First-principles data

Q: What does HSE06 + SOC give for valence-band holes in In₂Ca₄N [I4₁/amd]?
A: The maximum power factor divided by relaxation time at 300 K is 1.6 ×10¹⁰ W/(m K² s), the maximum power factor divided by relaxation time at 600 K is 3.9 ×10¹⁰ W/(m K² s) and the maximum power factor divided by relaxation time at 900 K is 7.2 ×10¹⁰ W/(m K² s).

Q: What does HSE06 + SOC give for valence-band holes in thallous chlorate [R3m]?
A: The maximum power factor divided by relaxation time at 300 K is 28 ×10¹⁰ W/(m K² s), the maximum power factor divided by relaxation time at 600 K is 50 ×10¹⁰ W/(m K² s) and the maximum power factor divided by relaxation time at 900 K is 53 ×10¹⁰ W/(m K² s).